Computed values

1. WZn$_{2}$SrN$_{4}$ [I$\bar{4}$2m]: r2SCAN meta-GGA elastic constant C$_{11}$ 238 GPa, elastic constant C$_{12}$ 108 GPa, elastic constant C$_{13}$ 99.3 GPa, elastic constant C$_{33}$ 104 GPa, elastic constant C$_{44}$ 60.7 GPa, elastic constant C$_{66}$ 53.6 GPa
2. NbHfTe$_{4}$ [C2/m]: r2SCAN+rVV10 E$_{F}$-referenced center of mass of the occupied Te 5p partial DOS -3.02 eV
3. Fe$_{2}$MoCrAs$_{4}$ [Pm]: DFT (PBEsol) E$_{form}$ -0.23 eV per atom
4. Chevrel Mo$_{6}$LiS$_{8}$: r2SCAN meta-GGA imaginary part of the interband dielectric function at 0.5 eV 28, imaginary part of the interband dielectric function at 0.75 eV 11, imaginary part of the interband dielectric function at 1 eV 6.4, imaginary part of the interband dielectric function at 1.25 eV 4.0, imaginary part of the interband dielectric function at 1.5 eV 5.2, imaginary part of the interband dielectric function at 2 eV 12
5. MgAl2O4 spinel [Fd-3m], -0.8% uniaxial strain along [110]: r2SCAN meta-GGA lowest optical-branch frequency at the BZ center (negative for an imaginary mode) 268.2 cm-1, average lattice thermal conductivity at 300 K 38.28 W m⁻¹ K⁻¹, direction-averaged lattice contribution to the thermal conductivity at 300 K with every element isotopically pure 38.77 W m⁻¹ K⁻¹ [experiment: unstrained MgAl2O4 (spinel, Fd-3m): thermal conductivity 14.6 W/(m K) (298 K)]
6. Hg$_{2}$Cs$_{3}$Cl$_{7}$ [I4/mmm]: r2SCAN+rVV10 convex hull distance ΔE$_{hull}$ 0.0 meV/atom, E$_{coh}$ 2.73 eV per atom, calculated density 4.55 g/cm3, spin-orbit-corrected formation energy per atom -1.640 eV per atom
7. α-W$_{2}$LuKO$_{8}$: r2SCAN meta-GGA highest polar LO phonon frequency 944 cm-1
8. wurtzite-stannite MnCu$_{2}$SiS$_{4}$, temp. 600 K: r2SCAN meta-GGA 100 × F$_{cubic}$/F$_{harmonic}$ at classical thermal displacements 29, percentage contribution of four-phonon processes to the scattering of heat-carrying phonons 22, off-diagonal contribution to lattice thermal conductivity in percent 11
9. C$_{10}$H$_{8}$CoN$_{14}$ [C2/c]: r2SCAN+rVV10 shifted to the HSE06 gap n$_{∞}$ 1.75, high-frequency dielectric constant 3.07, n at 589 nm 1.79, optical birefringence (λ → ∞) 0.127, Δn at 589 nm 0.138, Abbe number V$_{d}$ 24
10. SnLaBa [I4/mmm]: r2SCAN meta-GGA Ba 5p PDOS per atom integrated over occupied states 6.0, E$_{F}$-referenced center of mass of the occupied Ba 5p partial DOS -14.10 eV, La 5d PDOS per atom integrated over occupied states 2.2, E$_{F}$-referenced center of mass of the occupied La 5d partial DOS -1.17 eV, La 4f PDOS per atom integrated over occupied states 0.1, E$_{F}$-referenced center of mass of the occupied La 4f partial DOS -0.70 eV
11. Pb$_{2}$Sb$_{2}$O$_{7}$ [Ima2]: DFT (PBEsol) calculated density 8.24 g/cm3, energy relative to the most stable decomposition products 3 meV/atom
12. Zn$_{2}$Pt$_{2}$NiTi$_{2}$Mg [P$\bar{4}$m2]: r2SCAN meta-GGA logarithmic volume derivative of the magnetic moment 0.01, bulk modulus B 156 GPa
13. (10$\bar{1}$) Ti$_{6}$BN$_{3}$ surface [P2$_{1}$/m]: r2SCAN meta-GGA surface energy γ 2.30 J/m^2
14. InZn$_{5}$La$_{6}$ [Cmmm]: r2SCAN meta-GGA (remark: metallic, and in good metals electrons carry most of the heat) B/G 2.11, speed of sound (longitudinal) 3.47 km s⁻¹, transverse sound velocity 1.87 km s⁻¹, mean sound velocity v$_{m}$ 2.09 km s⁻¹, Debye temperature (Θ$_{D}$) 206 K, κ$_{L}$,min 0.44 W m⁻¹ K⁻¹
15. LaHBr$_{2}$ [P6$_{3}$/mmc], conduction electrons: r2SCAN with spin–orbit coupling (remark: The electrons are so heavy that they may hop rather than move in bands, which the calculation assumes) max. power factor/τ (T = 300 K) 6.7 ×10¹⁰ W/(m K² s), max. power factor/τ (T = 600 K) 6.1 ×10¹⁰ W/(m K² s), max. power factor/τ (T = 900 K) 5.6 ×10¹⁰ W/(m K² s)
16. Dy$_{3}$Sm$_{2}$Ge$_{4}$ [P2$_{1}$/c]: r2SCAN meta-GGA room-temperature resistivity 179.8 uOhm cm